Computed values

SrSnO2 [R3m] by DFT (PBE) → cell volume (hexagonal axes) 233.1 Å³, number of atoms in the cell 12
TlCdGaS4 [I-4] by r²SCAN+rVV10 → cell volume 346.6 Å³, number of atoms in the cell 14, volume per atom 24.76 Å³
Zn2PbO4 [Fd-3m] by SevenNet-0+D3(BJ) (machine-learned potential) → cell volume (56 atoms) 704.0 Å³
In$_{4}$Si [Cmcm, no. 63] by r2SCAN meta-GGA → cell volume 4058 Å³, number of atoms in the cell 160, volume per atom 25.36 Å³
MgCN$_{2}$ [R-3m, no. 166] by r2SCAN meta-GGA → cell volume (hexagonal axes) 129.6 Å³, number of atoms in the cell 12, volume per atom 10.80 Å³
NaLiWO4 [I-4] by HSE06 hybrid DFT → cell volume 230.2 Å³, number of atoms in the cell 14
LiRhTl$_{2}$ [Cmcm, no. 63] by r2SCAN meta-GGA → cell volume (16 atoms) 319.8 Å³
P [I4/mcm, no. 140] by r²SCAN+rVV10 → cell volume (32 atoms) 530.6 Å³, volume per atom 16.58 Å³
Hg$_{4}$Se$_{3}$Te [Cm, no. 8] by DFT-LDA → cell volume 468.2 Å³, number of formula units Z 2
LaPtAu$_{2}$ [I4/mmm, no. 139] by DFT (PBEsol) → cell volume 159.6 Å³, number of atoms in the cell 8, volume per atom 19.95 Å³
Ti$_{2}$WAl$_{9}$ [Fmmm, no. 69] by PET-OMAD-S (machine-learned potential) → cell volume (48 atoms) 729.3 Å³
Ca$_{3}$SiO [Imma, no. 74] by MACE-MPA-0 (machine-learned potential) → cell volume (20 atoms) 431.0 Å³